Q: What does DFT-PBE give for alpha-NaAlO2 in R-3m (-1.2% isotropic strain within the (0001) plane)?
A: The static dielectric constant is 8.

Q: What does r2SCAN+rVV10 give for AcS in P-6m2?
A: The volume is 29 Å³/atom.